Within LDA, orthorhombic Mg₂ZrO₄ (space group Imma, no. 74) is found to have a cell volume (28 atoms) of 324.9 Å³ and a volume per atom of 11.60 Å³.
monoclinic V₅Te₄ (space group C2/m, no. 12) was studied in r2SCAN, where its cell volume V (18 atoms) equals 404.1 Å³.
tetragonal Mn₄FeGa₅ (space group P4/mmm, no. 123) was studied in r2SCAN, where its volume of the unit cell (10 atoms) equals 138.5 Å³.
Within HSE06, tetragonal RbNaPo (space group P4/nmm, no. 129) is found to have a cell volume (6 atoms) of 242.0 Å³.
Within PBEsol, trigonal LiInPb₂O₆ (space group P3̄1m, no. 162) is found to have a unit cell volume of 130.7 Å³ and a number of formula units Z of 1.
orthorhombic Al₂GeO₅ (space group Pnnm, no. 58) was studied in HSE06, where its volume of the unit cell (32 atoms) equals 361.6 Å³ and its volume per atom equals 11.30 Å³.
CsAuSe3 (space group C2/c) was studied in r2SCAN, where its cell volume V (20 atoms) equals 659.2 Å³.
rhombohedral Li₂HfCl₆ (space group R3̄, no. 148) was studied in r2SCAN+D4, where its volume of the unit cell (hexagonal axes) equals 613.7 Å³ and its number of atoms in the cell equals 27.
NiW (space group Pm-3m) was studied in PET-OMat-S (machine-learned potential), where its unit cell volume equals 26.97 Å³ and its number of formula units Z equals 1.
Within r2SCAN+rVV10, triclinic C₄H₁₀Sb (space group P1̄, no. 2) is found to have a unit cell volume of 583.2 Å³ and a number of formula units Z of 4.
tetragonal CaTiPt₂ (space group P4/mmm, no. 123) was studied in r2SCAN, where its unit-cell volume equals 73.68 Å³ and its number of atoms in the cell equals 4.
Within r2SCAN, Cu7Ge (space group Pmmn) is found to have a unit cell volume (Z = 2) of 190.4 Å³ and a volume per atom of 11.90 Å³.
Ba2TiSnO6 (space group Fm-3m) was studied in HSE06, where its volume of the unit cell equals 530.8 Å³, its number of atoms in the cell equals 40 and its volume per atom equals 13.27 Å³.
CaSbN (space group P21/m) was studied in HSE06, where its cell volume equals 124.2 Å³, its number of atoms in the cell equals 6 and its volume per atom equals 20.70 Å³.
Within r2SCAN, Ca2NiCu2 (space group Immm) is found to have a conventional cell volume of 191.2 Å³, a number of atoms in the cell of 10 and a volume per atom of 19.12 Å³.
rhombohedral HfPbSi₄N₈ (space group R3m, no. 160) was studied in AM05, where its unit cell volume (hexagonal axes, Z = 3) equals 442.6 Å³.